Simulation summary

- Na₂CoGaO₄ (R3̄m, rhombohedral): r2SCAN+U ΔE_hull 14 meV/atom, mass density 5.09 g/cm^3